DFT results

DFT-HSE06 run on wurtzite CdSe (remark: of the electrons alone, at long wavelengths) finished: index of refraction = 2.45, birefringence = 0.0174; vs lab value: refractive index 2.5 (infrared transparency range), size of the birefringence 0.0195 (single crystal, at 2600 nm)
DFT-PBEsol run on ordered Mg1.5Cd0.5BeTe3 (space group Cm) finished: B0 = 43 GPa
r2SCAN+rVV10 with HSE06 band edges run on Sb2S3 (space group C2/m), H interstitial defect (H_i), in the growth limit that most favours this defect finished: formation energy E_f of the defect with charge +1 for a Fermi level at the top of the valence band = -0.01 eV, formation energy E_f of the defect with charge -1 for a Fermi level at the top of the valence band = 2.40 eV
DFT-r2SCAN run on W2Mo (space group P-3m1) finished: electron occupation of the 5d subshell per tungsten atom = 4.9, occupied W 5d band center relative to the Fermi level = -3.18 eV, electron occupation of the 4d subshell per molybdenum atom = 5.2, occupied Mo 4d band center relative to the Fermi level = -3.17 eV
r2SCAN with HSE06 band edges run on AgPS (space group Pnma), Br substituting for S (Br_S) finished: ZPL energy for electron capture by the +1 charge state = 0.48 eV, classical electron capture barrier ΔEb (initial charge +1) = 0.00 eV
DFT-HSE06 run on zircon-type HfSiO4, complex of La substituting for Hf and B substituting for Si (La_Hf–B_Si) (remark: the host may rearrange around B_Si–La_Hf(+1)) finished: magnetic moment (q = +1) = 1 μB
r2SCAN+rVV10 run on RbLaCdTe3 (space group Cmcm) finished: electron occupation of the 4p subshell per rubidium atom = 6.0, centroid of the occupied Rb 4p PDOS (E_VBM = 0) = -10.88 eV, electron occupation of the 5d subshell per lanthanum atom = 1.9, electron occupation of the 4f subshell per lanthanum atom = 0.2, centroid of the occupied La 4f PDOS (E_VBM = 0) = -0.79 eV, electron occupation of the 4d subshell per cadmium atom = 10
DFT-r2SCAN run on La3AuIn3 (space group C2/m) finished: plasma frequency ωp = 1.92 eV, rms band velocity at the Fermi level = 2.58 ×10⁵ m/s, figure of merit ρ0λ = 37.9 ×10⁻¹⁶ Ω m², plasma frequency along the direction where it is lowest = 1.41 eV, max. plasma freq. = 2.45 eV, ρλ product along the best axis = 25.6 ×10⁻¹⁶ Ω m²